Simulation summary

HfCu2Si2 (I4/mmm) | phonons alone in r2SCAN, at 300 K | mean free path of electrons at 300 K in r2SCAN 13.7 nm
SrPdGa3 (Cmcm) | phonons alone in r2SCAN, at 300 K | mean free path of electrons at 300 K in r2SCAN 11.3 nm
Zr2CS MAX phase (P63/mmc) | phonons alone in r2SCAN, at 300 K | mean free path of electrons at 300 K in r2SCAN 19.7 nm
rock-salt TiN (Fm-3m) | phonons alone in r2SCAN, at 300 K | mean free path of electrons at 300 K in r2SCAN 3.8 nm
Rb2Cd2SnSb (P4mm) | phonons alone in r2SCAN, at 300 K | mean free path of electrons at 300 K in r2SCAN 12.4 nm
L12 ZrIr3 | phonons alone in r2SCAN, at 300 K | mean free path of electrons at 300 K in r2SCAN 11.1 nm
LaMgSiB3 (I4/mmm) | phonons alone in r2SCAN, at 300 K | mean free path of electrons at 300 K in r2SCAN 22.0 nm
Ti3N2H2 (R-3m) | phonons alone in r2SCAN, at 300 K | mean free path of electrons at 300 K in r2SCAN 6.8 nm
Li2IrSn (F-43m) | phonons alone in r2SCAN, at 300 K | mean free path of electrons at 300 K in r2SCAN 11.3 nm
NbNiB (Cmcm) | phonons alone in r2SCAN, at 300 K | mean free path of electrons at 300 K in r2SCAN 7.0 nm
Sc3CdO (Pm-3m) | phonons alone in r2SCAN, at 300 K | mean free path of electrons at 300 K in r2SCAN 9.7 nm
BaPdSn3 (I4mm) | phonons alone in r2SCAN, at 300 K | mean free path of electrons at 300 K in r2SCAN 10.7 nm